DFT results

formula  space group  case  functional  remark  result
Sr2MgAsP  No. 36  -  r²SCAN+rVV10  -  E_hull 0.0 meV atom⁻¹; cohesive energy 3.73 eV atom⁻¹; density ρ 3.68 g/cm3
wolframite-type MgWO4  P2/c  C on O's site, site 4g at 0.28 0.39 0.06  r²SCAN with HSE06 band edges  further charges may be stable  number of singly occupied orbitals in the +4 charge state 0.00; number of singly occupied orbitals in the +2 charge state 0.00; number of singly occupied orbitals in the -1 charge state 1; number of singly occupied orbitals in the -2 charge state 0.00
Mg2CdGeS4  No. 8  (001)-plane biaxial strain: +2%  vdW-DF-C09  doubtful  strain energy per atom 7.524 meV atom⁻¹; mean in-plane stress (negative in compression) 3.104 GPa
K2NbCl6  No. 128  neutral Cl vacancy (1-fold site), 36-atom supercell  HSE06  -  density of states within about 0.4 eV of the Fermi energy 0.344 states/eV per atom